Simulation summary

Formula & Symmetry & Theory & Result \\
\hline
In2Te2S & R-3m & DFT-LDA & volume of the unit cell (hexagonal axes, 15 atoms) 401.7 Å³ \\
monoclinic BiCoS$_3$ & C2/m, No. 12 & rev-vdW-DF2 & volume of the conventional unit cell 434.9 Å³; number of formula units Z 4 \\
cubic GaMn$_2$W & Fm$\bar{3}$m, No. 225 & OFR2 & unit cell volume (16 atoms) 199.0 Å³; volume per atom 12.44 Å³ \\
Cd2 Ge2 S1 Se1 Te2 & Pmm2, No. 25 & DFT (PBE) & volume of the unit cell (8 atoms) 213.9 Å³ \\
rhombohedral Rh$_2$MnCa$_7$O$_{12}$ & R32, No. 155 & PBE+U & unit-cell volume (hexagonal axes, 66 atoms) 834.2 Å³; volume per atom 12.64 Å³ \\
anti-ThCr2Si2-type BiGd$_2$O$_2$ & - & DFT (PBEsol) & cell volume 202.1 Å³; number of formula units Z 2; volume per atom 20.21 Å³ \\
rhombohedral BiTlTe$_2$ & R$\bar{3}$m, No. 166 & vdW-DF-cx & cell volume V (hexagonal axes) 409.9 Å³; number of atoms in the cell 12; volume per atom 34.16 Å³ \\
cubic TaHfBa$_2$O$_6$ & Fm$\bar{3}$m, No. 225 & rMS-RPBEl & unit cell volume 572.2 Å³; number of formula units Z 4 \\
monoclinic VW$_2$TiC$_2$ & Pm, No. 6 & DFT (PBE) & volume of the conventional unit cell (6 atoms) 73.32 Å³ \\
trigonal Al$_2$Hf$_4$CB & P$\bar{3}$m1, No. 164 & DFT (PBEsol) & cell volume V 135.0 Å³; number of formula units Z 1 \\
NaTl & Fd-3m & SevenNet-l3i5 (machine-learned potential) & volume of the conventional unit cell (Z = 8) 453.3 Å³ \\
rhombohedral C$_{12}$H$_{12}$CrO$_6$ & R3, No. 146 & r2SCAN+D3(BJ) & cell volume V (hexagonal axes, 93 atoms) 896.9 Å³ \\
monoclinic Zn$_3$CdO$_4$ & Cm, No. 8 & DFT (PBEsol) & cell volume V 205.9 Å³; number of formula units Z 2 \\
ErPdBi & F-43m & MACE-MPA-0 (machine-learned potential) & conventional cell volume 297.1 Å³; number of atoms in the cell 12; volume per atom 24.75 Å³ \\
M-carbon (C) & - & DFT (r2SCAN) & cell volume V 94.58 Å³; number of atoms in the cell 16 \\
monoclinic SnCu$_2$MgSe$_3$Te & Cm, No. 8 & hybrid DFT (HSE06) & volume of the unit cell (Z = 2) 411.1 Å³ \\
Re1 S8 Sn2 W1 & P3m1, No. 156 & PBE+D3(BJ) & unit cell volume 235.2 Å³; number of formula units Z 1; volume per atom 19.60 Å³ \\
Ni6Zn2Ge & P-62m & r2SCAN+rVV10 & unit-cell volume 101.1 Å³; number of formula units Z 1 \\
As2 Eu1 Rh2 & I4/mmm, No. 139 & SevenNet-l3i5 (machine-learned potential) & volume of the conventional unit cell 197.0 Å³; number of formula units Z 2 \\
tetragonal Pt$_4$RhTa$_5$ & P4/mmm, No. 123 & DFT (PBEsol) & unit cell volume (10 atoms) 157.9 Å³ \\
Li3LaSb2 & P-3m1 & LAK & unit-cell volume 144.4 Å³; number of atoms in the cell 6 \\
tetragonal Al$_2$Sc$_2$YN$_5$ & I4/mmm, No. 139 & SevenNet-0 (machine-learned potential) & unit cell volume 225.9 Å³; number of atoms in the cell 20 \\
orthorhombic ordered W$_{0.5}$Mo$_{0.5}$ & Ama2, No. 40 & PET-OMat-S (machine-learned potential) & unit cell volume 259.6 Å³; number of atoms in the cell 16 \\
NiAgAu & P4/nmm & DFT (r2SCAN) & volume of the conventional unit cell 90.66 Å³; number of formula units Z 2; volume per atom 15.11 Å³ \\